Computed values

Calculations on Ta2O5 (C2/m) with SevenNet-0 (machine-learned potential) (remark: doubtful: it relaxed to a cell whose proportions differ from the given one's by over 8%) yield a unit-cell volume of 264.2 Å³ and a number of atoms in the cell of 14.

With r²SCAN, we obtain for GaAuTe₂ (Ibam) a unit cell volume of 488.0 Å³, a number of atoms in the cell of 16 and a volume per atom of 30.50 Å³.

With PBEsol, we obtain for GeSi₅ (Imm2) a cell volume (12 atoms) of 246.6 Å³.

With GFN1-xTB (tight binding), we obtain for ordered Sn₀.₀₆₂₅Ge₀.₃₁₂₅Si₀.₆₂₅ (P1) a cell volume of 371.5 Å³ and a number of atoms in the cell of 16.

Calculations on Zr₅Si₃Sb (P6₃/mcm) with r²SCAN yield a unit cell volume (Z = 2) of 351.9 Å³.

With r²SCAN, we obtain for Ga₃Ca₃N₅ (P1̄) a cell volume V (Z = 2) of 303.4 Å³.

Calculations on SnMgCuNaS₄ (Pc) with HSE06 yield a volume of the unit cell of 375.5 Å³ and a number of atoms in the cell of 16.

With PBEsol, we obtain for Cu₂NiLa (R3m) a unit-cell volume (hexagonal axes) of 208.9 Å³ and a number of formula units Z of 3.